Computed values

At the r2SCAN meta-GGA level, sodium hydrogen difluoride (R3̄m) shows an average vibrational frequency of the sodium atoms of 201 cm^-1, an average vibrational frequency of the hydrogen atoms of 1298 cm^-1 and an average vibrational frequency of the fluorine atoms of 265 cm^-1.
According to GGA-PBEsol, LaMnNbO₆ (P312) has a m_h* (harmonic average over directions) of 1.950 m₀, an arithmetic mean of the Voigt and Reuss shear moduli of 53.85 GPa, a modulus of elasticity (Hill average) of 144.3 GPa, an elastic modulus C11 of 263.7 GPa, an elastic modulus C12 of 132.2 GPa and an elastic modulus C13 of 104.9 GPa.
According to r2SCAN+U, ZnV2O4 (Cm) has a shortest V–O distance of 1.92 Å and a shortest Zn–O distance of 1.96 Å.
At the r2SCAN+rVV10 level, Mg(NH₃)₂I₂ (C2/m) shows a shortest N–H distance of 1.02 Å, a shortest Mg–N distance of 2.13 Å and a shortest H–I distance of 2.90 Å.
According to HSE06 hybrid DFT, CaGeI₄ (C2/m) has a computed band-gap energy of 3.03 eV.
At the r2SCAN+rVV10 level, Ra₂NBr (R3̄m) shows a bromine electric field gradient (V_zz) of 4.92 ×10²¹ V/m², a bromine electric field gradient (EFG) asymmetry parameter of 0.00, an absolute value of the nuclear quadrupole coupling constant of bromine of 36.7 MHz and a highest Br NQR frequency of 18.4 MHz.
According to MACE-MPA-0 (machine-learned potential), PdCuO2 (C2/m) has a minimum optical phonon frequency ω_min at the Γ point (imaginary modes negative) of 96.13 cm^-1.
At the r2SCAN meta-GGA level, VW₂Mo₅ (I4/mmm) shows an unscreened free-carrier plasma energy ħω_p of 7.62 eV, a lowest plasmon frequency of 10.84 eV, a −Re(ε)/Im(ε) at a wavelength of 633 nm of 0.09, a solar absorptance α_s (opaque) of 35 %, a visible light transmission (VLT) through a 10 nm film of 16 % and a width of the hyperbolic frequency range of 0.00 eV.